Simulation summary

With r2SCAN+rVV10, we obtain for triclinic C6H10Cl4N4Pd in P-1, no. 2 a unit cell volume of 302.9 Å³ and a number of formula units Z of 1.
With r2SCAN+D3(BJ), we obtain for Hf3S2SeTe3 in R3 a unit cell volume (hexagonal axes) of 727.6 Å³ and a number of atoms in the cell of 27.
With MACE-MPA-0 (machine-learned potential), we obtain for NbRhAl2 in P4/mmm a unit cell volume of 59.93 Å³ and a number of formula units Z of 1.
Calculations on ZnSe with rSCAN yield a unit cell volume (Z = 4) of 180.5 Å³.
Calculations on Li5HfNAs2 in P4/mmm with LDA yield a unit cell volume of 128.0 Å³ and a number of formula units Z of 1.
Calculations on orthorhombic Ag2GeTe3 in Cmc2_1, no. 36 with SevenNet-0 (machine-learned potential) yield a unit cell volume of 775.8 Å³ and a number of atoms in the cell of 24.
With HSEsol, we obtain for δ-YH2 in Fm-3m a unit cell volume of 136.8 Å³ and a number of formula units Z of 4.
With GFN1-xTB (tight binding), we obtain for rhombohedral Ga4BP5 in R3m, no. 160 a unit cell volume (hexagonal axes, Z = 3) of 614.0 Å³ and a volume per atom of 20.47 Å³.